formula	space group	functional	abs. cross section per particle volume (small sphere in water, 400–700 nm) [μm²/μm³]	abs. cross section per particle volume (small sphere in water, 700–1350 nm) [μm²/μm³]
Ca2ZnSn intermetallic	Amm2, orthorhombic	r2SCAN meta-GGA	22	5.8
yttrium scandium oxide (Y3ScO)	Pm-3m, cubic	r2SCAN meta-GGA	24	7.4
SrPd2Ag intermetallic	R-3m, rhombohedral	r2SCAN meta-GGA	20	5.3
ZrPdAl2	P4/mmm	r2SCAN meta-GGA	17	5.5
samarium copper germanide (SmCu2Ge2)	I4/mmm, tetragonal	r2SCAN meta-GGA	16	5.8
CoB (cobalt monoboride)	Cmcm, orthorhombic	r2SCAN meta-GGA	12	4.4
SrPdPtIn2 intermetallic	P4/nmm, tetragonal	r2SCAN meta-GGA	31	5.1
HfZrCu2Ga2 intermetallic	P-6m2, hexagonal	r2SCAN meta-GGA	15	4.5
barium gold gallium germanide (Ba2Au3Ga4Ge)	P-4m2, tetragonal	r2SCAN meta-GGA	19	4.8
Sc4Ir2PdGa intermetallic	R-3m, rhombohedral	r2SCAN meta-GGA	20	7.6
La2RuAu intermetallic	P2/m, monoclinic	r2SCAN meta-GGA	14	4.1
Sc4Pd3Al intermetallic	P4/mmm, tetragonal	r2SCAN meta-GGA	26	7.5
BaCu4As2	R-3m	r2SCAN meta-GGA	15	4.4
HfTa5Mn4	P4/mmm	r2SCAN meta-GGA	8.0	3.5
Nb2NiSeS4	Cmcm, orthorhombic	r2SCAN+rVV10	14	3.8
CaLaPt4 intermetallic	F-43m, cubic	r2SCAN meta-GGA	16	4.7